Formula	Space group	Theory	Remark	Result
Pd2O(SO4)	P222	r2SCAN+rVV10	-	total spin moment 0.00 μB/formula unit
Ca3Ga4O9	Cmm2	HSE	-	net magnetic moment 0.00 μB/formula unit
Al4 C2 S1 Se1	Pc	r²SCAN	-	total moment μ$_{tot}$ 0.00 μB per formula unit
CoNi2Cu4	I4/mmm	r²SCAN	the magnetic order is undecided	total magnetic moment per formula unit 0.00 μB
TiNiZn2	Fm-3m	r²SCAN	-	magnetic moment per formula unit 0.00 μB
Al1 O4 Ta1	C2/m	r²SCAN	-	magnetic moment 0.00 μB/formula unit
Cu1 Ru15 Ti16	Fm-3m	r²SCAN	-	magnetic moment per formula unit 0.00 μB
C1 Tl2 Y2	P-3m1	r2SCAN+rVV10	-	total moment μ$_{tot}$ 0.00 μB per formula unit